| Compound | Space group | Theory | Remark | Result |
|---|---|---|---|---|
| Mg6AlO8 | Fm-3m, cubic | r²SCAN | - | unit cell volume (Z = 4) 583.2 Å³ |
| TaPtTe3 | C2/m | r2SCAN+rVV10 | - | cell volume (Z = 16) 2179 Å³ |
| K2Ti4F13 | Fmmm, orthorhombic | r2SCAN+U | - | cell volume 1054 Å³; number of atoms in the cell 76 |
| RbAgCl2 | P4/mmm | vdW-DF | - | volume of the conventional unit cell (Z = 1) 125.2 Å³ |
| Ba2Au4Zn3Al | P-4m2 | r²SCAN | - | cell volume 226.9 Å³; number of atoms in the cell 10; volume per atom 22.69 Å³ |
| scheelite-type PbWO4 | I41/a | HSE06+D3 | D3 may have made this false | volume of the unit cell (24 atoms) 353.3 Å³; volume per atom 14.72 Å³ |
| CaTi2In3Ga | Fmm2 | SCAN+rVV10 | - | unit cell volume (Z = 4) 576.0 Å³ |
| Ge2Bi2Te5 | Cm, monoclinic | PET-OMat-S (machine-learned potential) | - | cell volume (18 atoms) 615.3 Å³ |
| TiRh5 | Cmmm, orthorhombic | optB88-vdW | - | cell volume (Z = 2) 172.2 Å³ |
| CaTl2Br4 | C2/m, monoclinic | GGA-PBEsol | - | unit-cell volume 465.2 Å³; number of atoms in the cell 14 |
| Ag2Te3O8 | P21/c, monoclinic | r²SCAN | - | cell volume (52 atoms) 802.9 Å³; volume per atom 15.44 Å³ |
| K2Ge2F4ICl | Pm, monoclinic | vdW-DF-cx | - | volume of the unit cell 247.1 Å³; number of atoms in the cell 10 |
| TlSbO2 | Pbcm, orthorhombic | GGA-PBEsol | - | unit cell volume 321.0 Å³; number of atoms in the cell 16 |
| Cu2ZnGa | Fm-3m | r²SCAN | - | cell volume (16 atoms) 203.8 Å³ |
| Zn4CI4 | I4/mmm, tetragonal | GGA-PBEsol | - | volume of the unit cell (18 atoms) 390.6 Å³ |
| Na2SiO3 | Cmc21 | r2SCANh | - | cell volume V (Z = 4) 303.6 Å³; volume per atom 12.65 Å³ |
| Fe3CoS6 | R-3, rhombohedral | GGA-PBEsol | - | unit cell volume (hexagonal axes, Z = 3) 410.9 Å³ |
| α-quartz SiO2 | - | non-SCC DFTB (tight binding) | - | cell volume (Z = 3) 110.6 Å³ |
| LuPo | Fm-3m, cubic | r2SCAN+rVV10 | - | unit cell volume (Z = 4) 235.0 Å³; volume per atom 29.38 Å³ |
| LiPbF3 | Pm-3m | DFT-LDA | - | cell volume V 54.88 Å³; number of atoms in the cell 5 |
| Ti4FeB7 | Pmm2, orthorhombic | r²SCAN | - | volume of the conventional unit cell (Z = 1) 110.5 Å³ |
| NbRu5RhAl5 | I-4m2, tetragonal | r2SCAN+rVV10 | - | cell volume V 326.3 Å³; number of formula units Z 2 |
| PtAu | P-6m2, hexagonal | GGA-PBEsol | - | conventional cell volume (Z = 1) 32.02 Å³; volume per atom 16.01 Å³ |
| Na3GaF6 | Fm-3m | PET-OMat-S (machine-learned potential) | - | unit cell volume 551.1 Å³; number of formula units Z 4 |
| Rh3AgB4 | Pmm2, orthorhombic | GGA-PBE | - | volume of the conventional unit cell 85.58 Å³; number of atoms in the cell 8 |
| hexagonal WSi2 | P6222 | GGA-PBEsol | - | unit-cell volume (Z = 3) 119.7 Å³ |
| In3GaO6 | R3 | DFT-LDA | - | unit-cell volume (hexagonal axes) 352.0 Å³; number of formula units Z 3 |
| Sr2Ni2In5Sn | C2, monoclinic | MACE-MPA-0 (machine-learned potential) | - | volume of the unit cell 503.6 Å³; number of atoms in the cell 20 |
| PrPdIn2 | I4mm, tetragonal | r²SCAN | - | conventional cell volume (80 atoms) 1855 Å³; volume per atom 23.19 Å³ |
| Fr4RbBr5 | Immm, orthorhombic | GGA-PBEsol | - | cell volume (Z = 2) 951.0 Å³ |
| BaSrAg2P2 | P-3m1 | GGA-PBEsol | - | cell volume 143.2 Å³; number of atoms in the cell 6 |
| C4H2N5NaO | P21/c | r2SCAN+rVV10 | - | unit cell volume 690.0 Å³; number of formula units Z 4; volume per atom 13.27 Å³ |